DFT results

Q: What does r2SCAN+U give for Ba3Ni2O6 (space group R-3c)?
A: The bulk modulus B is 116 GPa.

Task: estimate the DFT-r2SCAN result for Zn2Ge3O8 (space group P4332).
Answer: bulk modulus B 163 GPa

Task: estimate the r2SCAN+U result for Ni2GeO4 (space group Fd-3m).
Answer: bulk modulus B 208 GPa
Experiment gives it a bulk modulus of 203 GPa.

Task: estimate the DFT-r2SCAN result for low-temperature tetragonal La2CoO4.
Answer: bulk modulus B 132 GPa

Q: What does r2SCAN+rVV10 give for SrAg2SnS4 (space group I222)?
A: The bulk modulus B is 47 GPa.

Task: estimate the DFT-r2SCAN result for SrLa2Ta2N6 (space group I4/mmm).
Answer: bulk modulus B 141 GPa

Q: What does DFT-PBEsol give for Sn2GeSTe2 (space group P3m1)?
A: The bulk modulus B is 43 GPa.

Task: estimate the DFT-PBEsol result for K2Na2Cd4Bi3As (space group I4mm).
Answer: bulk modulus B 24 GPa

Task: estimate the DFT-r2SCAN result for BeSiP2 (space group Pna21).
Answer: bulk modulus B 99 GPa

Task: estimate the DFT-r2SCAN result for LaTa2Ir2 (space group I4/mmm).
Answer: bulk modulus B 160 GPa

Q: What does r2SCAN+rVV10 give for SrIn2Se4 (space group I422)?
A: The bulk modulus B is 33 GPa.

Q: What does r2SCAN+U give for CaFe4O6 (space group Cmcm)?
A: The bulk modulus B is 169 GPa.

Q: What does DFT-r2SCAN give for V6SiN7 (space group R-3m)?
A: The bulk modulus B is 339 GPa.

Q: What does r2SCAN+U give for SrCrF6 (space group R-3)?
A: The bulk modulus B is 13 GPa.

Q: What does r2SCAN+rVV10 give for Y2ZrTe4 (space group C2/m)?
A: The bulk modulus B is 50 GPa.

Task: estimate the DFT-r2SCAN result for Dy2CO (space group I41/amd).
Answer: bulk modulus B 145 GPa